ScMg4PS4 (Cmmm)
functional: a calculation of effective masses (r2SCAN on HSE06's structure, without spin-orbit coupling)
direction-averaged effective mass of electrons or holes, whichever is heavier (r2SCAN): 0.29 m₀